{"formula": "Y2MnCo2", "sg": "Immm", "xc": "r2SCAN", "Co-site Vzz [×10²¹ V/m²]": 1.20, "electric field gradient asymmetry η at the cobalt nucleus": 0.62, "Co quadrupolar coupling constant CQ (absolute value) [MHz]": 12.2, "maximum cobalt nuclear quadrupole resonance (NQR) frequency [MHz]": 2.52}
{"formula": "AgTaO3", "sg": "R3c", "xc": "r2SCAN", "Ag-site Vzz [×10²¹ V/m²]": 3.78, "electric field gradient asymmetry η at the silver nucleus": 0.00, "Ta-site Vzz [×10²¹ V/m²]": -0.161, "electric field gradient asymmetry η at the tantalum nucleus": 0.00, "Ta quadrupolar coupling constant CQ (absolute value) [MHz]": 12.3, "maximum tantalum nuclear quadrupole resonance (NQR) frequency [MHz]": 2.64}
{"formula": "LiTl2MnBr6", "sg": "P21/c", "xc": "r2SCAN+U+rVV10", "Mn-site Vzz [×10²¹ V/m²]": -1.28, "electric field gradient asymmetry η at the manganese nucleus": 0.32, "Mn quadrupolar coupling constant CQ (absolute value) [MHz]": 10.2, "maximum manganese nuclear quadrupole resonance (NQR) frequency [MHz]": 3.01}
{"formula": "Ge2ON2", "sg": "Imm2", "xc": "r2SCAN", "Ge-site Vzz [×10²¹ V/m²]": -2.78, "electric field gradient asymmetry η at the germanium nucleus": 0.72, "Ge quadrupolar coupling constant CQ (absolute value) [MHz]": 13.2, "maximum germanium nuclear quadrupole resonance (NQR) frequency [MHz]": 2.10, "O-site Vzz [×10²¹ V/m²]": 12.0, "electric field gradient asymmetry η at the oxygen nucleus": 0.47}
{"formula": "GaSiTe3", "sg": "P-31m", "xc": "r2SCAN+rVV10", "Ga-site Vzz [×10²¹ V/m²]": -0.24, "electric field gradient asymmetry η at the gallium nucleus": 0.00, "Ga quadrupolar coupling constant CQ (absolute value) [MHz]": 1.01, "maximum gallium nuclear quadrupole resonance (NQR) frequency [MHz]": 0.503, "Si-site Vzz [×10²¹ V/m²]": -2.66, "electric field gradient asymmetry η at the silicon nucleus": 0.00}
{"formula": "LiNb2O4", "sg": "Pnnm", "xc": "r2SCAN", "Li-site Vzz [×10²¹ V/m²]": -0.09, "electric field gradient asymmetry η at the lithium nucleus": 0.62, "Li quadrupolar coupling constant CQ (absolute value) [MHz]": 0.089, "maximum lithium nuclear quadrupole resonance (NQR) frequency [MHz]": 0.047, "Nb-site Vzz [×10²¹ V/m²]": 4.19, "electric field gradient asymmetry η at the niobium nucleus": 0.47}
{"formula": "Mn2RhAuN", "sg": "P4/mmm", "xc": "r2SCAN", "Mn-site Vzz [×10²¹ V/m²]": -7.87, "electric field gradient asymmetry η at the manganese nucleus": 0.26, "Mn quadrupolar coupling constant CQ (absolute value) [MHz]": 62.8, "maximum manganese nuclear quadrupole resonance (NQR) frequency [MHz]": 18.6}
{"formula": "C12H12FeO6", "sg": "P21/c", "xc": "r2SCAN+rVV10", "Fe-site Vzz [×10²¹ V/m²]": 14.8, "electric field gradient asymmetry η at the iron nucleus": 0.21}
{"formula": "Ba2OsO5(OH)", "sg": "Cm", "xc": "r2SCAN", "Ba-site Vzz [×10²¹ V/m²]": 9.20, "electric field gradient asymmetry η at the barium nucleus": 0.60, "Ba quadrupolar coupling constant CQ (absolute value) [MHz]": 52.5, "maximum barium nuclear quadrupole resonance (NQR) frequency [MHz]": 27.8, "H-site Vzz [×10²¹ V/m²]": 4.03, "electric field gradient asymmetry η at the hydrogen nucleus": 0.02}
{"formula": "RbPuP2S7", "sg": "P21/c", "xc": "r2SCAN", "Rb-site Vzz [×10²¹ V/m²]": 1.15, "electric field gradient asymmetry η at the rubidium nucleus": 0.77, "Rb quadrupolar coupling constant CQ (absolute value) [MHz]": 3.72, "maximum rubidium nuclear quadrupole resonance (NQR) frequency [MHz]": 2.03}
{"formula": "Mg2MnPd4Sb", "sg": "R-3m", "xc": "r2SCAN", "Mg-site Vzz [×10²¹ V/m²]": 0.07, "electric field gradient asymmetry η at the magnesium nucleus": 0.00, "Mg quadrupolar coupling constant CQ (absolute value) [MHz]": 0.336, "maximum magnesium nuclear quadrupole resonance (NQR) frequency [MHz]": 0.101, "Mn-site Vzz [×10²¹ V/m²]": 0.23, "electric field gradient asymmetry η at the manganese nucleus": 0.00}
{"formula": "BaAl4Se7", "sg": "Pmn21", "xc": "r2SCAN+rVV10", "Ba-site Vzz [×10²¹ V/m²]": 3.28, "electric field gradient asymmetry η at the barium nucleus": 0.29, "Ba quadrupolar coupling constant CQ (absolute value) [MHz]": 18.7, "maximum barium nuclear quadrupole resonance (NQR) frequency [MHz]": 9.49}